Calculations on orthorhombic NiSbO<sub>4</sub> in Cmmm with r2SCAN yield a magnetic moment of 1.00 μB/formula unit.